First-principles data

r2SCAN+rVV10 run on Ba2GeSe2S2 (space group P2_1/m), evaluated at temperature T = 300 K finished: a-axis phonon thermal conductivity κ_ph = 1.1 W m-1 K-1, κ_L,b = 1.4 W m-1 K-1, lattice thermal conductivity κ_l in the c direction = 1.4 W m-1 K-1
r²SCAN run on MgLa2O2Se2 (space group P-4m2), evaluated at temperature T = 600 K finished: lattice component of thermal conductivity (κ_l) = 3.4 W m-1 K-1, lattice thermal conductivity without isotope scattering = 3.4 W m-1 K-1, lattice thermal conductivity including grain-boundary scattering (100 nm grains) = 2.8 W m-1 K-1, lattice contribution to the thermal diffusivity = 1.8 mm²/s, constant-volume volumetric heat capacity ρc_v = 1.84 MJ/(m³ K), mode-heat-capacity-weighted average anharmonic linewidth as a percentage of frequency = 3.2
r2SCAN+U+rVV10 run on Cs4Mn3Cl10 (space group I4/mmm), at 300 K finished: lattice component of thermal conductivity (κ_l) = 0.95 W m-1 K-1, lattice thermal conductivity without isotope scattering = 0.95 W m-1 K-1, lattice thermal conductivity including grain-boundary scattering (100 nm grains) = 0.84 W m-1 K-1, lattice contribution to the thermal diffusivity = 0.67 mm²/s, constant-volume volumetric heat capacity ρc_v = 1.41 MJ/(m³ K), mode-heat-capacity-weighted average anharmonic linewidth as a percentage of frequency = 5.8
r2SCAN+U run on RuCoBiO6 (space group P312), evaluated at temperature T = 300 K (remark: metallic, and in good metals electrons carry most of the heat; the lattice part leaves out scattering by electrons, so may be too high) finished: lattice component of thermal conductivity (κ_l) = 4.9 W m-1 K-1, lattice thermal conductivity without isotope scattering = 4.9 W m-1 K-1, lattice thermal conductivity including grain-boundary scattering (100 nm grains) = 3.8 W m-1 K-1, lattice contribution to the thermal diffusivity = 1.8 mm²/s, constant-volume volumetric heat capacity ρc_v = 2.72 MJ/(m³ K), mode-heat-capacity-weighted average anharmonic linewidth as a percentage of frequency = 1.7
r²SCAN run on PrSO5H (space group P2_1/c), evaluated at temperature T = 300 K finished: lattice component of thermal conductivity (κ_l) = 2.3 W m-1 K-1, lattice thermal conductivity without isotope scattering = 2.3 W m-1 K-1, lattice thermal conductivity including grain-boundary scattering (100 nm grains) = 1.9 W m-1 K-1, lattice contribution to the thermal diffusivity = 1.0 mm²/s, constant-volume volumetric heat capacity ρc_v = 2.23 MJ/(m³ K)
r²SCAN run on Sc2CaS4 (space group Pnma), evaluated at temperature T = 600 K finished: lattice component of thermal conductivity (κ_l) = 1.8 W m-1 K-1, lattice thermal conductivity without isotope scattering = 1.8 W m-1 K-1, lattice thermal conductivity including grain-boundary scattering (100 nm grains) = 1.6 W m-1 K-1, lattice contribution to the thermal diffusivity = 0.93 mm²/s, constant-volume volumetric heat capacity ρc_v = 1.95 MJ/(m³ K), mode-heat-capacity-weighted average anharmonic linewidth as a percentage of frequency = 4.0
r²SCAN run on ZnSrAsO (space group P-3m1), evaluated at temperature T = 600 K finished: lattice component of thermal conductivity (κ_l) = 4.0 W m-1 K-1, lattice thermal conductivity without isotope scattering = 4.0 W m-1 K-1, lattice thermal conductivity including grain-boundary scattering (100 nm grains) = 2.7 W m-1 K-1, lattice contribution to the thermal diffusivity = 1.9 mm²/s, constant-volume volumetric heat capacity ρc_v = 2.06 MJ/(m³ K), mode-heat-capacity-weighted average anharmonic linewidth as a percentage of frequency = 5.1
r2SCAN+rVV10 run on Al2Se3 (aluminium selenide) (space group Imm2), evaluated at temperature T = 300 K finished: a-axis phonon thermal conductivity κ_ph = 16 W m-1 K-1, κ_L,b = 7.5 W m-1 K-1, lattice thermal conductivity κ_l in the c direction = 6.9 W m-1 K-1
r2SCAN+U run on Fe2CaSi4O12 (space group C2), evaluated at temperature T = 600 K finished: lattice component of thermal conductivity (κ_l) = 3.2 W m-1 K-1, lattice thermal conductivity without isotope scattering = 3.2 W m-1 K-1, lattice thermal conductivity including grain-boundary scattering (100 nm grains) = 2.7 W m-1 K-1, lattice contribution to the thermal diffusivity = 0.99 mm²/s, constant-volume volumetric heat capacity ρc_v = 3.18 MJ/(m³ K), mode-heat-capacity-weighted average anharmonic linewidth as a percentage of frequency = 3.1
r²SCAN run on MoSBr (space group F-43m), evaluated at temperature T = 600 K finished: lattice component of thermal conductivity (κ_l) = 2.6 W m-1 K-1, lattice thermal conductivity without isotope scattering = 2.7 W m-1 K-1, lattice thermal conductivity including grain-boundary scattering (100 nm grains) = 2.0 W m-1 K-1, lattice contribution to the thermal diffusivity = 1.4 mm²/s, constant-volume volumetric heat capacity ρc_v = 1.91 MJ/(m³ K), mode-heat-capacity-weighted average anharmonic linewidth as a percentage of frequency = 1.5
r²SCAN run on PtCa2O4 (space group Pbam), evaluated at temperature T = 600 K finished: a-axis phonon thermal conductivity κ_ph = 4.1 W m-1 K-1, κ_L,b = 5.1 W m-1 K-1, lattice thermal conductivity κ_l in the c direction = 13 W m-1 K-1
r²SCAN run on Ba5Ta4O15 (space group P-3m1), at 300 K finished: lattice component of thermal conductivity (κ_l) = 3.4 W m-1 K-1, lattice thermal conductivity without isotope scattering = 3.4 W m-1 K-1, lattice thermal conductivity including grain-boundary scattering (100 nm grains) = 2.7 W m-1 K-1, lattice contribution to the thermal diffusivity = 1.5 mm²/s, constant-volume volumetric heat capacity ρc_v = 2.33 MJ/(m³ K), mode-heat-capacity-weighted average anharmonic linewidth as a percentage of frequency = 1.9